r2SCAN with HSE06 band edges run on monoclinic CuInSeS (Cc), In-site Sn, at the allowed chemical potentials that minimize its formation energy (remark: further charges may be stable) finished: formation energy with Fermi level in mid gap = 0.27 eV
r2SCAN run on tetragonal LaPdGe2Si(100) (I4mm), film thickness 11.1 Å finished: density of states within about 0.2 eV of the Fermi level = 0.388 states/eV per atom
r2SCAN run on Cu3TeS4 (Pmn21) finished: energy of formation = -0.14 eV per atom
r2SCAN run on C40 niobium disilicide(10-11) finished: surface energy = 1.94 J/m²
r2SCAN run on orthorhombic Li2Al2Si3O10·2H2O (Fdd2) finished: mean Bader basin volume (Li) = 3.6 Å³, mean Bader basin volume (Al) = 3.5 Å³, mean Bader basin volume (H) = 2.4 Å³, mean Bader basin volume (Si) = 2.7 Å³, mean Bader basin volume (O) = 18.4 Å³
BLYP+D3 run on NaLiZnS2 (P3m1), +1.5% biaxial strain in the (0001) plane, other dimensions held finished: mean electron mass = 0.20 electron masses
PBEsol run on rhombohedral Zr2Co3Ni (R-3m), +1.5% biaxial (10-10) strain at constant perpendicular cell length finished: density of states within about 0.2 eV of the Fermi level = 1.306 states/eV per atom, energy relative to the unstrained cell = 8.578 meV/atom, mean in-plane stress, positive in tension = 6.544 GPa
HSE06 run on monoclinic Cu2ZnGeS3Te (Cm), +4.5% shear deformation between [001] and [010] finished: lowest optical phonon at the zone centre (negative if imaginary) = 70.58 cm⁻¹
r2SCAN+D3(BJ)-ATM run on monoclinic InSb3SSe5 (Cm) finished: volume = 26.7 Å³ per atom
r2SCAN run on cubic Cu6MnTaSe8 (F-43m), 300 K finished: cubic forces at classical thermal displacements percent of harmonic = 21, four phonon percent of heat carrying phonons scattering = 17, tunnelling percent of conductivity = 2
PBEsol run on hexagonal AgAlO2 (silver aluminate) (P63/mmc) finished: lowest optical phonon at the zone centre (negative if imaginary) = 51.77 cm⁻¹, mean electronic relative permittivity = 6.026, long-wavelength refractive index (mean over directions) = 2.455, birefringence (extraordinary less ordinary index) = -0.171
phonons alone in r2SCAN, at 300 K run on cubic LuMg2 (Fd-3m) finished: mean free path of electrons at 300 K in r2SCAN = 6.4 nm
r2SCAN run on orthorhombic LaAlO3 (lanthanum aluminate) (Cmcm), 600 K finished: cubic forces at classical thermal displacements percent of harmonic = 20, four phonon percent of heat carrying phonons scattering = 10, tunnelling percent of conductivity = 26
r2SCAN+U run on monoclinic Na2CoGeO4(010) (Pc), outermost layer O, subsurface NaCo, O and O, from the bulk band edges finished: surface electron affinity = 2.60 eV
r2SCAN+rVV10 run on orthorhombic Y6BiSe4 (Cmcm) finished: mean Bader charge (Y) = 1.47 e, mean Bader charge (Bi) = -2.15 e, mean Bader charge (Se) = -1.67 e
r2SCAN and r2SCAN+rVV10 run on La2ZnSe4 (Fd-3m) finished: static permittivity = 17.7
r2SCAN run on tetragonal GdScGeH (I4/mmm) finished: resistivity times mean free path along worst axis = 53.5 ×10⁻¹⁶ Ω m²
SCAN0 run on orthorhombic NaScP2S6 (Fdd2), P-site Ge, with 25% germanium (remark: doubtful: a missing or small moment may come from starting with too little spin, or none) finished: computed widest gap near the Fermi level = 3.330 eV, computed gap between filled and empty levels = 0.000 eV, net spin moment of the cell = 0.000 μB, largest spin moment on one atom = 0.000 μB
PET-OMat-S (machine-learned potential) run on orthorhombic WTi (Cmm2) finished: volume = 16.4 Å³ per atom
r2SCAN with spin–orbit coupling run on tetragonal Ni14SiP (P4/mmm) finished: spin magnetisation = 0.51 T
r2SCAN run on cubic UCo(211) (I213), outermost layer UCo, subsurface U and, on the other side, outermost layer UCo, subsurface UCo and Co finished: mean surface energy = 2.21 J/m², mean tensile surface stress averaged over directions = 1.6 N/m
r2SCAN shifted to the HSE06 gap run on cubic Ba2BiPaO6 (Fm-3m) finished: refractive index at long wavelengths = 2.09, electronic permittivity = 4.37, refractive index at 589 nm = 2.15, Abbe number = 26, onset of direct absorption at 1 per μm = 4.60 eV, computed onset above band gap = 0.99 eV
r2SCAN+rVV10 run on hexagonal YTe (yttrium monotelluride) (P63/mmc) finished: net moment = 0.00 μB per atom
r2SCAN run on hexagonal Zr3Ir2PtZn3 (P-62m) finished: interband ε2 (0.5 eV) = 105, interband ε2 (0.75 eV) = 52, interband ε2 (1 eV) = 39, interband ε2 (1.25 eV) = 24, interband ε2 (1.5 eV) = 17, interband ε2 (2 eV) = 17
r2SCAN run on Zr3V3N (Fd-3m) finished: electrons per atom (filled shells, Zr 4d) = 2.9, band centre from the Fermi level (filled shells, Zr 4d) = -1.78 eV, electrons per atom (filled shells, V 3d) = 3.9, band centre from the Fermi level (filled shells, V 3d) = -1.32 eV, electrons per atom (filled shells, N 2p) = 4.1, band centre from the Fermi level (filled shells, N 2p) = -4.51 eV
r2SCAN+U+rVV10 run on monoclinic Fe2RhCl8 (Cm) finished: electron mass (along c) = 13 m_e
r2SCAN run on rhombohedral HgMn4PaS8 (R3m) finished: computed band gap = 0.00 eV
r2SCAN+rVV10 run on monoclinic Rb2Nd2US6 (C2/m) finished: hole mass (along b) = 9.6 m_e, hole mass (along a) = 24 m_e
r2SCAN run on W (tungsten), Zn as a dilute alloying solute (remark: it replaces W) finished: heat of solution from its element = 1.16 eV, heat of solution at saturation = 1.16 eV, change of volume = -1.7 Å³ per solute atom, strongest binding with a neighbouring vacancy = 0.32 eV
HSE06 run on bixbyite indium oxide (Ia-3), complex of In-site Ga and H at an interstitial site finished: net spin moment (charge +1) = 0 μB
r2SCAN run on tetragonal Mn2Ga5(110) (P4/mbm), outermost layer MnGa2, subsurface 2 Ga finished: work function = 4.41 eV
r2SCAN+rVV10 shifted to the HSE06 gap run on Rb3LiPu2Se6 (C2/m) finished: refractive index at long wavelengths = 2.59, electronic permittivity = 6.68, refractive index at 589 nm = 2.56, birefringence at long wavelengths = 0.566, birefringence at 589 nm = 0.374, onset of direct absorption at 1 per μm = 1.40 eV